DFT results

When B substituting for C (site 2 of 2) in HfNb2Ti3C6 (C2/m) (1 in 18) is calculated with PBEsol, the density of states N(E) averaged over approximately EF ± 0.4 eV is 0.268 states/eV per atom. We ran HSE06 on Si incorporated on the In sublattice (Si_In) in GeInLa3 (Fmmm, no. 69) (1 of 6 replaced) and found that its density of states N(E) averaged over approximately EF ± 0.4 eV is 0.647 states/eV per atom. When H3Pu (P63/mmc, no. 194) is calculated with r2SCAN (remark: not the ground state), the density of states N(E) averaged over approximately EF ± 0.4 eV is 0.329 states/eV per atom, the spin polarisation near the Fermi level is 95.92 % and the largest atomic spin magnetic moment is 4.918 μ_B. When Co5Ta (Cmmm, no. 65) (FM state) is calculated with r2SCAN, the density of states N(E) averaged over approximately EF ± 0.4 eV is 0.730 states/eV per atom, the spin polarisation near the Fermi level is -57.65 % and the largest atomic spin magnetic moment is 1.716 μ_B. When Zr substituting for Hf in HfMoGe (P31m) (1 in 9) is calculated with HSE06, the density of states N(E) averaged over approximately EF ± 0.4 eV is 0.615 states/eV per atom. We ran TASK on Pt substituting for Al in Ti3AlC2 (P63/mmc) (1 in 8) and found that its density of states N(E) averaged over approximately EF ± 0.4 eV is 0.325 states/eV per atom. We ran LDA on ordered In3Te0.5Se1.5S2 (P1, no. 1) and found that its density of states N(E) averaged over approximately EF ± 0.4 eV is 0.209 states/eV per atom. We ran LDA on IrO4Ta (Pmn21, no. 31) and found that its density of states N(E) averaged over approximately EF ± 0.4 eV is 0.341 states/eV per atom. When Al incorporated on the Si sublattice (Al_Si) in Co2ErSi2 (I4/mmm, no. 139) (x_Al = 25%) is calculated with HSE03, the density of states N(E) averaged over approximately EF ± 0.4 eV is 0.286 states/eV per atom, the spin polarisation near the Fermi level is -0.19 %, the M_tot per cell is 6.058 μ_B and the largest atomic spin magnetic moment is 3.030 μ_B. When In6N2P3Sb (Pm, no. 6) (under biaxial strain of +1% in the (010) plane) is calculated with r²SCAN-L, the density of states N(E) averaged over approximately EF ± 0.4 eV is 0.102 states/eV per atom. We ran MVS on beta-B2Mo and found that its density of states N(E) averaged over approximately EF ± 0.4 eV is 0.287 states/eV per atom. We ran r²SCAN+D3(BJ) on a neutral missing Cu atom (v_Cu) (11-fold site) in Cu2Te (C2/m, no. 12) (24-atom host supercell) and found that its density of states N(E) averaged over approximately EF ± 0.4 eV is 0.260 states/eV per atom.